Computed values

Ni-Cu-In compound NiCu2In4 in R-3m / r2SCAN+rVV10 / unit cell volume (hexagonal axes, 21 atoms) 397.3 Å³
RbCa2Nb3O10 in P4/mmm / r2SCAN meta-GGA / unit cell volume (16 atoms) 229.8 Å³